## Mn5Ga2Al (I4/mmm)
r2SCAN results
volume of the unit cell (Z = 2): 224.5 Å³
volume per atom: 14.03 Å³

## TaPd (P4/mmm)
LDA results
cell volume V: 30.77 Å³
number of atoms in the cell: 2

## AgHgS (Ima2, no. 46)
r²SCAN+D3(BJ) results
unit cell volume: 600.6 Å³
number of atoms in the cell: 24
volume per atom: 25.02 Å³

## BaSbO2Cl (Cmcm, no. 63)
r²SCAN+rVV10 results
unit cell volume: 411.2 Å³
number of formula units Z: 4

## Mg3Y2Zr (P4/mmm, no. 123)
PET-OMAD-S (machine-learned potential) results
conventional cell volume: 147.5 Å³
number of formula units Z: 1

## TlPO4 (I-4)
PBEsol results
cell volume: 206.7 Å³
number of formula units Z: 2

## Co2SiGe2 (P-3m1, no. 164)
HSE12s+SOC results
unit cell volume (5 atoms): 62.16 Å³
volume per atom: 12.43 Å³

## Hf3Co2Li3 (P-62m)
r2SCAN results
conventional cell volume: 133.6 Å³
number of atoms in the cell: 8

## hcp Tm
PBE results
volume of the unit cell (2 atoms): 60.70 Å³

## PtSTe (P-3m1, no. 164)
PBE+D3(BJ) results
cell volume V (6 atoms): 120.8 Å³
volume per atom: 20.13 Å³

## Ca2ZnNSb (P21/m, no. 11)
MACE-MPA-0 (machine-learned potential) results
unit cell volume (10 atoms): 219.4 Å³

## TaAgAl2 (I4/mmm, no. 139)
PBE results
cell volume: 134.2 Å³
number of atoms in the cell: 8
volume per atom: 16.77 Å³

## Ag3ZnO4 (R-3m)
r²SCAN+rVV10 results
conventional cell volume (hexagonal axes, 48 atoms): 848.6 Å³

## NbAuB (Cmcm, no. 63)
r2SCAN results
unit-cell volume: 161.4 Å³
number of atoms in the cell: 12

## Li4GeO4 (Cmcm, no. 63)
PBEsol results
unit cell volume (Z = 4): 344.2 Å³
volume per atom: 9.560 Å³

## SrIn2I8 (C2/m)
r²SCAN+rVV10 results
unit-cell volume (Z = 2): 991.8 Å³

## Sb7P (R3m, no. 160)
r²SCAN+D4 results
cell volume V (hexagonal axes): 709.4 Å³
number of atoms in the cell: 24

## Hg3PCl3 (R-3m, no. 166)
r²SCAN+rVV10 results
volume of the conventional unit cell (hexagonal axes): 1083 Å³
number of formula units Z: 6
volume per atom: 25.78 Å³

## BaIrGa2 (R-3m, no. 166)
PET-MAD-S 1.6 (machine-learned potential) results
conventional cell volume (hexagonal axes, Z = 3): 284.7 Å³
volume per atom: 23.72 Å³

## K2Mo2O5(C2O4)2·2H2O (P21/c, no. 14)
r²SCAN+U+rVV10 results
volume of the conventional unit cell (54 atoms): 673.9 Å³
volume per atom: 12.48 Å³

## Bi4O4TeSe (Cmmm)
r²SCAN+D4 results
unit cell volume (Z = 2): 385.7 Å³

## BaVMnP2 (I-4m2, no. 119)
SevenNet-l3i5 (machine-learned potential) results
volume of the conventional unit cell: 193.2 Å³
number of formula units Z: 2
volume per atom: 19.32 Å³

## RuAl5 (P4/mmm, no. 123)
LDA results
volume of the unit cell: 90.71 Å³
number of atoms in the cell: 6

## Na2BaSiTe4 (I-42m, no. 121)
r2SCAN results
conventional cell volume (Z = 2): 563.9 Å³